Simulation summary

Li4Ba2SrCaP4 in C2/m / PBEsol / cell volume (24 atoms): 533.5 Å³
La2Au2Zn15 in R-3m / r2SCAN / conventional cell volume (hexagonal axes, Z = 3): 949.0 Å³
TaV2Mo5 in I4/mmm / r2SCAN / unit cell volume (Z = 2): 244.6 Å³ / volume per atom: 15.29 Å³
niobium phosphide in P-6m2 / PBE / volume of the unit cell: 32.15 Å³ / number of formula units Z: 1
La2CeSn3Bi6 in C2/m / PBEsol / unit cell volume: 682.5 Å³ / number of atoms in the cell: 24
Ni2CoPtAl4 in P4/mmm / r2SCAN / cell volume V: 98.21 Å³ / number of formula units Z: 1 / volume per atom: 12.28 Å³
Zn2SnGeN4 in I-4 / B3LYP / conventional cell volume: 204.4 Å³ / number of formula units Z: 2
ZnAl2O4 spinel in Fd-3m / revPBE / cell volume (Z = 8): 555.6 Å³
L12 MgAl3 / PBEsol+SOC / cell volume (Z = 1): 69.53 Å³
TaMo in Cmmm / LAK / volume of the conventional unit cell: 70.04 Å³ / number of atoms in the cell: 4
HfMnAu4 in P4/mmm / r2SCAN / unit cell volume (Z = 1): 106.1 Å³ / volume per atom: 17.69 Å³
NbMoTi6 in P4/mmm / r2SCAN / cell volume (Z = 1): 135.3 Å³
Ba3Sb2P4 in P21/c / r2SCAN / volume of the unit cell (Z = 4): 1114 Å³ / volume per atom: 30.94 Å³
CaIrPtSi2 in P4/nmm / PBEsol / unit cell volume (Z = 2): 167.8 Å³
Ag2UW2O10 in Pnma / r2SCAN / cell volume V (60 atoms): 808.8 Å³
Li4Ag2Te3 in P-3m1 / r²SCAN+D4 / unit-cell volume: 208.6 Å³ / number of formula units Z: 1
Sr3Ni in Cmcm / r²SCAN+rVV10 / unit cell volume: 602.4 Å³ / number of atoms in the cell: 16
Ni2AlAs in Pmn21 / PET-OMat-S (machine-learned potential) / volume of the conventional unit cell: 107.4 Å³ / number of formula units Z: 2
Ba2Sr2Mg4Si3Ge in I4mm / r2SCAN / unit cell volume: 654.8 Å³ / number of formula units Z: 2 / volume per atom: 27.28 Å³
Y3MgSn2 in Cmcm / r2SCAN / cell volume V (24 atoms): 667.4 Å³ / volume per atom: 27.81 Å³
MoPtS4 in C2/m / GFN1-xTB (tight binding) (remark: doubtful: it relaxed to a cell whose proportions differ from the given one's by over 8%) / conventional cell volume (Z = 2): 208.3 Å³ / volume per atom: 17.36 Å³
Y2Ag2SeSTe2 in Cm / r2SCAN / volume of the conventional unit cell: 424.7 Å³ / number of formula units Z: 2
RhPtCuAl in F-43m / PBEsol / unit cell volume: 220.5 Å³ / number of formula units Z: 4
Mo3N in P6322 / HSE06 / conventional cell volume (8 atoms): 102.9 Å³
Cu2Pd4ThO8 in I4/mmm / r2SCAN / unit-cell volume (Z = 2): 443.4 Å³
C7H4NCl in P1 / r²SCAN+D4 / volume of the unit cell: 152.0 Å³ / number of atoms in the cell: 13
SnSe2 in I-42d / SCAN+rVV10 (remark: doubtful: it relaxed to a cell whose proportions differ from the given one's by over 8%) / unit-cell volume: 364.2 Å³ / number of formula units Z: 4
Ba7SrAs16S32 in P1 / HSEsol / unit cell volume: 1465 Å³ / number of formula units Z: 1
Ti6Pb2O in P-3m1 / PBEsol / conventional cell volume: 145.2 Å³ / number of atoms in the cell: 9
W2SnS6 in P3m1 / rev-vdW-DF2 / conventional cell volume: 174.9 Å³ / number of atoms in the cell: 9
NiAgCu12Ge2 in Imm2 / PBEsol / volume of the unit cell (32 atoms): 385.3 Å³ / volume per atom: 12.04 Å³
TmNi3In2 in R3m / r2SCAN / unit cell volume (hexagonal axes): 288.2 Å³ / number of formula units Z: 3 / volume per atom: 16.01 Å³